{"compound": "BaIn6Sr2", "space_group": "P6/mmm", "method": "DFT (r2SCAN)", "unit cell volume [Å³]": 303.2, "number of atoms in the cell": 9}
{"compound": "InPO4", "space_group": "I-4", "method": "DFT (PBEsol)", "conventional cell volume (Z = 2) [Å³]": 206.4, "volume per atom [Å³]": 17.20}
{"compound": "Mg2Mn2S3Te", "space_group": "R3m", "method": "MACE-MPA-0+D3(BJ) (machine-learned potential)", "cell volume (hexagonal axes) [Å³]": 579.1, "number of formula units Z": 3, "volume per atom [Å³]": 24.13}
{"compound": "Cu6InSn", "space_group": "P-6m2", "method": "PET-OMAD-S (machine-learned potential)", "cell volume [Å³]": 109.5, "number of formula units Z": 1}
{"compound": "NbW3C2N2", "space_group": "Pmm2", "method": "DFT (r2SCAN)", "volume of the unit cell (8 atoms) [Å³]": 84.12}
{"compound": "As5GaIn5P", "space_group": "Cm", "method": "SevenNet-0 (machine-learned potential)", "volume of the unit cell (24 atoms) [Å³]": 671.2, "volume per atom [Å³]": 27.97}
{"compound": "C2H4N2O2", "space_group": "P2_1/c", "method": "HSE06+D3", "unit cell volume [Å³]": 176.7, "number of formula units Z": 2, "volume per atom [Å³]": 8.834}
{"compound": "PdW4", "space_group": "Fmmm", "method": "HSE03", "unit cell volume [Å³]": 311.4, "number of formula units Z": 4}
{"compound": "K2ReH9", "space_group": "P-62m", "method": "vdW-DF-cx", "volume of the conventional unit cell (Z = 3) [Å³]": 427.3, "volume per atom [Å³]": 11.87}
{"compound": "B2 AlPd", "space_group": "Pm-3m", "method": "rSCAN", "cell volume V [Å³]": 28.50, "number of atoms in the cell": 2}
{"compound": "Heusler HfRu2Sn", "space_group": "Fm-3m", "method": "rev-vdW-DF2", "volume of the unit cell [Å³]": 263.0, "number of atoms in the cell": 16, "volume per atom [Å³]": 16.44}
{"compound": "BiO7SbSi2", "space_group": "C2", "method": "TPSS", "unit-cell volume [Å³]": 303.5, "number of formula units Z": 2}
{"compound": "LiTl2AlCl6", "space_group": "Fm-3m", "method": "hybrid DFT (HSE06)", "conventional cell volume [Å³]": 957.9, "number of atoms in the cell": 40}
{"compound": "Hf2O7Sc2", "space_group": "Fd-3m", "method": "DFT (PBEsol)", "conventional cell volume [Å³]": 1036, "number of atoms in the cell": 88}
{"compound": "O3W", "space_group": "Pbca", "method": "DFT (r2SCAN)", "unit cell volume [Å³]": 438.7, "number of atoms in the cell": 32}
{"compound": "AgAsCu2Te4", "space_group": "I-42m", "method": "r2SCAN+rVV10", "unit-cell volume [Å³]": 440.5, "number of atoms in the cell": 16, "volume per atom [Å³]": 27.53}